Computed values

La3 Ni1 Sn1 in P6$_{3}$/mmc by r2SCAN+rVV10 -> cell volume V 279.7 Å³, number of formula units Z 2, volume per atom 27.97 Å³
Cs2 Nb1 S1 Se2 in C2/m by r2SCAN+rVV10 -> cell volume V (Z = 4) 900.0 Å³
TiMoSi2C4 in P3m1 by MACE-MPA-0 (machine-learned potential) -> conventional cell volume 93.31 Å³, number of atoms in the cell 8
Cd2TeSe in P3m1 by DFT-r2SCAN -> conventional cell volume (4 atoms) 128.1 Å³
Ba2AsNbO6 in P4/mmm by DFT-PBE -> volume of the conventional unit cell 145.1 Å³, number of formula units Z 1
C$_{10}$H$_{8}$Br$_{4}$N$_{2}$Pt in Pc by r2SCAN+rVV10 -> unit cell volume (50 atoms) 685.0 Å³
N2 O1 Si2 in Cmc2$_{1}$ by RPBE -> volume of the conventional unit cell (20 atoms) 247.1 Å³
YScCuAg in F-43m by DFT-PBEsol -> volume of the conventional unit cell (16 atoms) 318.1 Å³, volume per atom 19.88 Å³
Cd1 Na1 O2 Rb1 in C2/m by DFT-HSE06 -> volume of the conventional unit cell (20 atoms) 360.6 Å³
Mo1 Si4 W1 in P4/mmm by DFT-r2SCAN -> volume of the conventional unit cell 80.31 Å³, number of atoms in the cell 6
Ba1 O9 S3 in P2$_{1}$ by DFT-r2SCAN -> unit cell volume (26 atoms) 410.5 Å³
Rb2 S5 U2 in Cmce by r2SCAN+rVV10 -> volume of the conventional unit cell (Z = 4) 932.8 Å³
Cd1 Pt2 Ru1 in P4/mmm by DFT-PBEsol -> cell volume (4 atoms) 61.51 Å³
Cu2 Fe1 Ga3 O8 in C2/m by r2SCAN+U -> unit cell volume (Z = 2) 289.5 Å³
As1 Ga2 In2 N3 in Fmm2 by PET-OMAD-S (machine-learned potential) -> unit cell volume (32 atoms) 505.6 Å³, volume per atom 15.80 Å³
Al1 Pd1 Ti1 Zn1 in F$\bar{4}$3m by DFT-r2SCAN -> unit cell volume 237.3 Å³, number of atoms in the cell 16
Cd2Zn5Se7 in R3m by DFT-r2SCAN -> cell volume V (hexagonal axes, 42 atoms) 1025 Å³
Al4 O8 Si1 in C2/m by MACE-MPA-0 (machine-learned potential) -> unit cell volume (Z = 2) 254.9 Å³, volume per atom 9.803 Å³
Li4 N2 Ni1 in Immm by DFT-r2SCAN (remark: not the ground state) -> unit cell volume 172.2 Å³, number of formula units Z 2
Ag2 O2 Te1 in Pc by r2SCAN+rVV10 -> unit-cell volume (80 atoms) 1306 Å³, volume per atom 16.33 Å³
In1 Na1 Te2 in I4/mcm by DFT-PBE -> cell volume (16 atoms) 515.5 Å³
C1 In1 Ta2 in R3m by mBEEF -> cell volume V (hexagonal axes, 12 atoms) 182.2 Å³
elpasolite Cs$_{2}$NaInF$_{6}$ by PET-MAD-S 1.6 (machine-learned potential) -> volume of the conventional unit cell 701.4 Å³, number of atoms in the cell 40
Nb1 Se8 Sn3 in P$\bar{6}$m2 by PBE+D3(BJ) -> unit cell volume (12 atoms) 280.6 Å³